First-principles data

| Formula | Symmetry | Case | Theory | Remark | Result |
|---|---|---|---|---|---|
| NbSn2S5Se | P3m1 | - | r2SCAN+rVV10 | - | length of lattice vector a 3.592 angstrom; length of lattice vector c 17.93 angstrom; density 4.720 g cm⁻³; ⟨dNN⟩ 2.552 angstrom |
| zinc-blende GaAs | F-43m | B on Ga's site next to Te on As's site | HSE06 | - | defect magnetic moment μ in the q = +1 state 0 μ_B |
| nine-layer rhombohedral BaRuO3 | - | (10-11) slab, top layer half a plane of BaO, then Ba | r2SCAN | - | surface energy per unit area 0.82 J m-2 |
| intermetallic BaCaMgAu2 | I-4m2 | - | r2SCAN | - | DOS(EF) (with SOC) 0.58 per eV per atom |
| RuAsP | Pmn2_1 | - | HSE06 + SOC | - | undoped thermopower at 600 K with ∇T along a 191 μV/K; undoped thermopower at 900 K with ∇T along a 56 μV/K; Seebeck coefficient along b at zero doping and T = 600 K 126 μV/K; Seebeck coefficient along b at zero doping and T = 900 K 38 μV/K; intrinsic Scc(600 K) 684 μV/K; intrinsic Scc(900 K) 483 μV/K |
| Be2PN3 | Cmc2_1 | at 300 K | r2SCAN | - | phonon frequency at which cumulative κ_lat reaches 50% of the total 206 1/cm; phonon frequency at which cumulative κ_lat reaches 90% of the total 461 1/cm |
| Rb3SrCd2Cl9 (rubidium strontium cadmium chloride) | P-3m1 | - | r2SCAN+rVV10 | - | computed Eg 3.93 eV |
| K2CuCoF6 (potassium copper cobalt fluoride) | P4/mmm | - | r2SCAN+U | - | EFG Vzz (K) -0.10 ×10²¹ V/m²; asymmetry parameter of the electric field gradient at K 0.38; abs(CQ) for K 0.147 MHz; highest nuclear quadrupole resonance frequency of potassium 0.075 MHz; EFG Vzz (Cu) 10.8 ×10²¹ V/m²; asymmetry parameter of the electric field gradient at Cu 0.00 |
| GeV4Se4S4 | F-43m | - | r2SCAN | - | heat of formation -0.96 eV atom⁻¹ |
| Y2SnTe (yttrium tin telluride) | P4/mmm | - | r2SCAN+rVV10 | - | L* 67; CIELAB a* 0.00; CIE 1976 b* coordinate 0.00; metric chroma C*ab 0.00 |
| TiFeAs (titanium iron arsenide) | Pnma | - | r2SCAN | - | computed Eg 0.00 eV |
| CdGaSbSe | R3m | -3% biaxial strain in the (0001) plane | r2SCAN0 | - | computed Eg 1.63 eV |
| intermetallic LiHg3 | P6_3/mmc | - | r2SCAN | - | electron occupation of the 5d subshell per mercury atom 10; centroid of the occupied Hg 5d PDOS (EF = 0) -7.49 eV |
| Zr2BiTe (zirconium bismuth telluride) | P2_1/c | - | r2SCAN+rVV10 | - | DOS(EF) (with SOC) 0.58 per eV per atom |
| AlTiN2 | P4/mmm | - | r2SCAN | - | ħω_ph at 50% of cumulative ρ(77 K) 21 meV |
| TmYAg2Se4 (thulium yttrium silver selenide) | Cmm2 | - | r2SCAN | - | mean Bader atomic volume of silver 21.1 Å^3; mean Bader atomic volume of thulium 15.2 Å^3; mean Bader atomic volume of yttrium 15.1 Å^3; mean Bader atomic volume of selenium 30.2 Å^3 |
| intermetallic LaNiIn | Pnma | - | r2SCAN | - | electron occupation of the 5s subshell per indium atom 1.1; centroid of the occupied In 5s PDOS (EF = 0) -5.96 eV; electron occupation of the 5p subshell per indium atom 2.2; centroid of the occupied In 5p PDOS (EF = 0) -2.40 eV |
| intermetallic SrPdCu2Ga | Imm2 | - | r2SCAN | - | plasma frequency ωp 5.00 eV; vF,rms 6.02 ×10⁵ m/s; product of electrical resistivity ρ and carrier mean free path λ 12.9 ×10⁻¹⁶ Ω m²; minimum plasma frequency 3.88 eV; largest principal plasma frequency 5.70 eV; best-axis ρλ 10.3 ×10⁻¹⁶ Ω m² |
| Ba2BiPO6 | Fm-3m | - | MACE-MPA-0 (machine-learned potential) | - | compression modulus 130 GPa |
| SnMoO4 (tin molybdenum oxide) | I4_1md | - | r2SCAN+U and HSE06 | signs depend on the cell's orientation | piezoelectric modulus e15 -0.48 C/m²; piezoelectric modulus e31 -0.08 C/m²; piezoelectric modulus e33 0.12 C/m² |
| TiO(SeO4) | Pnma | - | r2SCAN | - | distance to the convex hull 38 meV per atom; cohesive energy 4.79 eV atom⁻¹; density 3.29 g cm⁻³ |
| RhVSe4 (rhodium vanadium selenide) | Cm | - | r2SCAN+rVV10 | - | solar absorptivity of the opaque material 57 %; visible transmittance T_vis at a film thickness of 10 nm 26 %; energy width ΔE of the hyperbolic window 0.00 eV; avg. Im ε_inter for λ from 800 to 2500 nm 12 |
| CaInBr3 (calcium indium bromide) | Cmcm | - | r2SCAN+rVV10 | - | upper limit of the phonon spectrum 248 1/cm; highest Γ-point LO phonon wavenumber 248 1/cm; average phonon wavenumber 97 1/cm; equivalent Debye temperature for the first phonon frequency moment 185 K; largest phonon DOS gap 24 1/cm; energy of zero-point lattice vibrations 18.0 meV per atom |
| intermetallic Ni2AuSn2 | P3m1 | at 3 GPa | WC | - | min. optical phonon freq. at Γ (imag. as negative) 76.59 1/cm |
| Bi3SbO6 | Pc | - | SevenNet-0 (machine-learned potential) | - | Debye temperature ΘD from the average sound velocity 213.7 K |
| post-perovskite NaZnF3 | Cmcm | at 300 K | r2SCAN | - | lattice component of thermal conductivity (κl) 2.8 W/m·K; lattice thermal conductivity κ_pure of isotopically pure material 2.8 W/m·K; κL at 100 nm grain size 2.5 W/m·K; lattice thermal diffusivity (D_lat) 0.86 mm²/s; constant-volume volumetric heat capacity ρc_v 3.24 MJ/(m³ K); heat-capacity-weighted anharmonic linewidth-to-frequency ratio in percent 5.5 |
| Rb2TcBr4F2 | C2/m | - | r2SCAN+rVV10 | - | density of states effective mass for electrons 12 m₀; effective density of states in the conduction band at room temperature 1.1e+21 cm⁻³; energy of the next same-spin conduction band above the lowest conduction band 0.46 eV; effective mass of holes 4.7 m₀; valence band DOS mass 5.4 m₀; valence band effective density of states Nv at room temperature 3.1e+20 cm⁻³ |
| intermetallic SrLaPt10 | Pmmm | - | r2SCAN | - | compression modulus 185 GPa |
| carbon nitride imide (C2HN3) | - | - | r2SCAN | - | bulk modulus divided by modulus of rigidity 1.02; longitudinal wave velocity 14.0 km s⁻¹; transverse speed of sound 9.15 km s⁻¹; average speed of sound 10.0 km s⁻¹; ΘD 1666 K; minimum lattice thermal conductivity 5.6 W/m·K |
| intermetallic FeNi | I4_1/amd | - | r2SCAN | - | plasma frequency ωp 6.84 eV; vF,rms 4.75 ×10⁵ m/s; product of electrical resistivity ρ and carrier mean free path λ 8.14 ×10⁻¹⁶ Ω m²; minimum plasma frequency 6.82 eV; largest principal plasma frequency 6.89 eV; best-axis ρλ 7.51 ×10⁻¹⁶ Ω m² |
| Cs2LiCrH6 | P-3m1 | - | HSE06 | - | computed Eg 4.79 eV |
| Cs2PbZnCl6 (cesium lead zinc chloride) | Fm-3m | - | r2SCAN+rVV10 | - | distance to the convex hull 34 meV per atom; cohesive energy 3.26 eV atom⁻¹; density 4.25 g cm⁻³; formation energy with SOC -1.804 eV atom⁻¹ |